First-principles data

HgGeS [P3m1] by r2SCAN+rVV10 -> V/N 25.0 Å^3/atom
monoclinic InAgTeSe [Cc, monoclinic], selenium-site vacancy (V_Se), Δμ at the growth limit of lowest defect ΔHf by r2SCAN+rVV10 with HSE06 band edges -> formation energy (EF = Eg/2) 1.70 eV